Calculated properties

Crystal	Space group	Method	Frequency of the lowest Γ-point optical mode (negative values denote imaginary frequencies) [cm⁻¹]
PtTeO4	I-4, No. 82	r2SCAN	146.2